[PBEsol] cubic PbSrInSbO6 (F-43m, no. 216), on the lattice of PbSrBiSbO6 (remark: doubtful: the gap is so narrow that the bands may be inverted): average electron effective mass = 0.17 m_0
[r2SCAN] Pd2Pt4Ag (C2/m): ρλ along the worst axis = 13.8 ×10⁻¹⁶ Ω m²
[r2SCAN] tetragonal Hf3Ir5B2 (P4/mbm, no. 127): CIELAB lightness L* = 74, color coordinate a* = 4, CIE 1976 b* coordinate = -3, C* (CIELAB color) = 5
[r²SCAN+rVV10] tetragonal scheelite bismuth vanadate (I4_1/a, no. 88): static dielectric constant = 58.1 [experiment: BiVO4 (C2/c): static permittivity 68 (ceramic, microwave frequency)]
[r2SCAN] triclinic Cu9O2(PO4)4(OH)2 (001) surface (P-1, no. 2), outermost layer O (out of CuO), subsurface CuO, P (out of OP), half a layer of O, half a layer of O, O (out of OP), H, Cu, Cu (out of CuO) and O: offset of the empty surface band minimum below the bulk CBM = 0.34 eV, directionally averaged tensile surface stress = 1.2 N/m
[rVV10] rhombohedral Al4TeSeS2 (R3m, no. 160): average electron effective mass = 0.47 m_0
[r2SCAN] LiLa2NbO6 (P21/c): Fröhlich coupling constant α for electrons = 4.31, polaron binding energy for electrons = 316 meV, effective mass of the electron polaron = 8.1 m_0, mean longitudinal optical phonon energy = 69 meV
[r²SCAN+U] monoclinic CaCrO(PO4) (C2/c, no. 15): mh* (∥ c) = 1.2 m_0, hole effective mass along a* = 26 m_0
[r2SCAN] orthorhombic CdZn3Se3Te (Pmm2, no. 25), +1.2% uniaxial strain along [010] (remark: without LO-TO splitting): maximum zone-center phonon frequency (no LO-TO splitting) = 218 cm-1
[r2SCAN] Sr2TiO(AsO4)2 (Cc): mh* along a = 2.9 m_0, out-of-plane hole effective mass (⊥ ab) = 9.6 m_0, b-axis hole mass mh,b = 9.8 m_0
[HSE06] orthorhombic KHg2AlS4 (I222, no. 23): calculated direct band gap = 2.84 eV, bandgap calculated with spin–orbit coupling (SOC) = 2.46 eV, calculated smallest direct gap including spin–orbit coupling (SOC) = 2.85 eV
[r²SCAN + spin-orbit coupling] cubic In7GeIrO8 (F-43m, no. 216) (remark: The undoped crystal's own electrons and holes change the coefficient by 10 μV/K or more up to 10¹⁸ per cm³ at 600 K and up to 10²⁰ at 900 K, and the second set's often at heavier doping and lower temperature too. Those values, of which some even have their sign reversed, hang on the gap, and on giving electrons and holes the same relaxation time. r2SCAN usually makes a gap too narrow. HSE06 gives these bands a gap of 1.29 eV; The holes are so heavy that they may hop rather than move in bands, which the calculation assumes): electrical conductivity per relaxation time σ/τ of the undoped material at 600 K = 0.017 ×10¹⁸ per Ω m s, electrical conductivity per relaxation time σ/τ of the undoped material at 900 K = 0.26 ×10¹⁸ per Ω m s
[HSE06] monoclinic lithium sulfate: calculated direct band gap = 8.16 eV
[r²SCAN with HSE06 band edges] rutile ZnF2 (P42/mnm), F vacancy: free-to-bound emission linewidth at room temperature (hole capture in charge state -1) = 0.80 eV
[PBEsol] rhombohedral Hf2Ru3Ni (R-3m, no. 166) (remark: without LO-TO splitting): maximum zone-center phonon frequency (no LO-TO splitting) = 322 cm-1
[r²SCAN+U] rhombohedral Rb4La3PuO8 (R-3m, no. 166): 6d orbital population per Pu atom (occupied states) = 1.2, plutonium 6d band centre (filled states only, valence band top at zero) = -3.73 eV, 5f orbital population per Pu atom (occupied states) = 5.2, plutonium 5f band centre (filled states only, valence band top at zero) = -0.60 eV, 2p orbital population per O atom (occupied states) = 4.9, oxygen 2p band centre (filled states only, valence band top at zero) = -3.29 eV